Computed values

compound  space group  case  method  remark  result
Mo2FeBe2  P4/mbm  double counting: fixed, bands: r2scan, kelvin: 600  r²SCAN+DMFT at 600 K with a fixed double counting, paramagnetic  -  energy gap from paramagnetic DMFT 0.0 eV; largest long-lived local moment of the paramagnet along a single axis from dynamical mean-field theory 1.60 μ_B; maximum DMFT instantaneous local moment √⟨m_z²⟩ 2.19 μ_B
CaNiPd6  No. 225  double counting: fixed, bands: pbesol, kelvin: 600  PBEsol+DMFT at 600 K with a fixed double counting, paramagnetic  -  energy gap from paramagnetic DMFT 0.0 eV; m*/m_DFT from DMFT 1.33; DMFT Sommerfeld coefficient per mole of formula units 26.8 mJ/(mol K²); largest long-lived local moment of the paramagnet along a single axis from dynamical mean-field theory 0.61 μ_B; maximum DMFT instantaneous local moment √⟨m_z²⟩ 1.06 μ_B
TmMnSi  No. 62  -  PBEsol+DMFT at 600 K with a fixed double counting, paramagnetic  4f levels left out; 4f moments left out  energy gap from paramagnetic DMFT 0.0 eV; maximum DMFT instantaneous local moment √⟨m_z²⟩ 3.32 μ_B; largest long-lived local moment of the paramagnet along a single axis from dynamical mean-field theory 3.00 μ_B
2H-BaMnO3  P63/mmc  double counting: following, bands: pbesol, kelvin: 600  PBEsol+DMFT at 600 K with no U on the anions, paramagnetic  -  energy gap from paramagnetic DMFT 0.9 eV; largest long-lived local moment of the paramagnet along a single axis from dynamical mean-field theory 2.74 μ_B; maximum DMFT instantaneous local moment √⟨m_z²⟩ 3.01 μ_B
CoNbTe2  No. 14  double counting: fixed, kelvin: 600  PBEsol+DMFT at 600 K with a fixed double counting, paramagnetic  -  energy gap from paramagnetic DMFT 0.0 eV; m*/m_DFT from DMFT 1.50; DMFT Sommerfeld coefficient per mole of formula units 13.1 mJ/(mol K²); largest long-lived local moment of the paramagnet along a single axis from dynamical mean-field theory 0.40 μ_B; maximum DMFT instantaneous local moment √⟨m_z²⟩ 1.75 μ_B
Hf3NiP2  No. 62  -  PBEsol+DMFT at 600 K with a fixed double counting, paramagnetic  -  energy gap from paramagnetic DMFT 0.0 eV; m*/m_DFT from DMFT 1.04; DMFT Sommerfeld coefficient per mole of formula units 7.1 mJ/(mol K²); maximum DMFT instantaneous local moment √⟨m_z²⟩ 0.99 μ_B; largest long-lived local moment of the paramagnet along a single axis from dynamical mean-field theory 0.04 μ_B
Sc2Mn3Si  No. 194  double counting: fixed, bands: r2scan, kelvin: 300  r²SCAN+DMFT at 300 K with a fixed double counting, paramagnetic  -  energy gap from paramagnetic DMFT 0.0 eV; largest long-lived local moment of the paramagnet along a single axis from dynamical mean-field theory 0.54 μ_B; maximum DMFT instantaneous local moment √⟨m_z²⟩ 2.29 μ_B
Ti3Te2  No. 139  -  r²SCAN+DMFT at 600 K with a fixed double counting, paramagnetic  -  energy gap from paramagnetic DMFT 0.0 eV; m*/m_DFT from DMFT 1.23; DMFT Sommerfeld coefficient per mole of formula units 9.2 mJ/(mol K²); maximum DMFT instantaneous local moment √⟨m_z²⟩ 1.64 μ_B; largest long-lived local moment of the paramagnet along a single axis from dynamical mean-field theory 0.20 μ_B